Crystal; System; Functional; Remark; Interfacial segregation energy (Si bulk reference) [eV]; Interfacial segregation energy relative to bulk CoSi2 [eV]
Bi substituting for Si at the type-B CoSi2(111)/Si(111) interface; 0.65×10¹⁴ per cm²; r²SCAN; "the contact is strongly strained; an idealized interface; this method failed its lab check"; -0.83; -2.09